Compound, Space group, Functional, Remark, Result
CsAuS2, P2/c, r2SCAN, -, total spin moment per formula unit 0.00 μB
HgZn7Ge8Te8O48, P312, r²SCANh, -, total spin moment 0.00 μB per formula unit
LiMg6FeO8, P4/mmm, PBE, another spin order may be lower, magnetic moment 3.50 μB per formula unit
CuBS2, I-42d, r2SCAN, -, net magnetic moment 0.00 μB per formula unit
MnPdGe, P-62m, PBE, -, net magnetic moment per formula unit 3.29 μB
LiAg3In, R-3m, r2SCAN, -, net moment 0.00 μB/formula unit
Li2ZnTiO4, P2/m, HSE06, -, magnetic moment 0.00 μB per formula unit
Ca2Ti2As2OCl2, I4/mmm, HSE06, another spin order may be lower, total spin moment 1.89 μB per formula unit
barite-type CsClO4, -, r2SCAN, -, magnetic moment 0.00 μB/formula unit
MgFeO4, Pnc2, HSE06, another spin order may be lower, net moment 2.00 μB/formula unit
alpha-Cs2MoO4, Pnma, r2SCAN, -, magnetic moment per formula unit 0.00 μB
CdGa2O4 spinel, -, r2SCAN, -, magnetic moment 0.00 μB/formula unit
ErMg2La, Fm-3m, PBEsol, another spin order may be lower, total magnetic moment 2.53 μB/formula unit
Y2CuGeBi, P63/mmc, r2SCAN, -, net magnetic moment 0.00 μB/formula unit
CuZn2AlSe4, I-42m, r2SCAN, -, net moment per formula unit 0.00 μB
Co3Al, P-6m2, PBEsol, another spin order may be lower, total magnetic moment 3.91 μB per formula unit
CoCrO4, Cmcm, r²SCAN+rVV10, -, magnetic moment 0.00 μB/formula unit
Au2Sn3, P63/mmc, r²SCAN+rVV10, -, magnetic moment 0.00 μB per formula unit
Al2Co, P-3m1, r2SCAN, other calculations of this phase find no net moment, total spin moment 0.79 μB per formula unit
Li2CaGeO4, I-42m, HSE06, -, net magnetic moment per formula unit 0.00 μB
CuSiO3, Pmma, PBEsol+SOC, not the ground state, magnetic moment 1.00 μB per formula unit
Sc3AsSe2, C2/c, r2SCAN, -, net moment per formula unit 0.00 μB
PaPt3, Pm-3m, r2SCAN, the magnetic order is undecided, net moment 1.02 μB/formula unit
Ir2B2O, I4/mmm, PBE, -, total magnetic moment 0.00 μB per formula unit